Formula & Space group & Theory & Result \\
\hline
MgAs2O6 & P-31m & r²SCAN+rVV10 & unit cell volume (9 atoms) 88.74 Å³ \\
cubic Rb4BrCl3 & Pm-3m & PET-OMAD-S (machine-learned potential) & unit-cell volume 291.2 Å³; number of formula units Z 1; volume per atom 36.40 Å³ \\
rhombohedral yttrium(III) sulfide (Y2S3) & R-3c & DFT (r2SCAN) & cell volume V (hexagonal axes, 30 atoms) 762.3 Å³; volume per atom 25.41 Å³ \\
monoclinic indium gallium aluminum antimonide (In2GaAlSb4) & Pm & DFT (PBEsol) & unit-cell volume 253.5 Å³; number of formula units Z 1 \\
tetragonal rhodium palladium silicide (Rh2PdSi2) & P4/mbm & DFT (r2SCAN) & unit-cell volume 133.5 Å³; number of atoms in the cell 10 \\
monoclinic PtHfSSe3 & Cm & PET-OMAD-S+D3(BJ) (machine-learned potential) & unit cell volume (12 atoms) 244.4 Å³ \\
hexagonal zirconium nitride (Zr3N) & P63/mmc & DFT (PBEsol) & volume of the conventional unit cell 140.8 Å³; number of atoms in the cell 8 \\
YCoSn2 & P-1 & DFT (r2SCAN) & cell volume V (8 atoms) 176.8 Å³; volume per atom 22.10 Å³ \\
NbMoN2 & P63/mmc & DFT (PBE) & volume of the unit cell (8 atoms) 83.26 Å³ \\
rhombohedral magnesium indium sulfide (MgIn2S4) & R-3m & r²SCAN+rVV10 & volume of the unit cell (hexagonal axes) 497.3 Å³; number of formula units Z 3 \\
orthorhombic AgScBaS2Se & Cmcm & SevenNet-0 (machine-learned potential) & unit cell volume 577.3 Å³; number of formula units Z 4; volume per atom 24.05 Å³ \\
orthorhombic palladium monosilicide & - & DFT (PBEsol) & cell volume V (8 atoms) 116.2 Å³ \\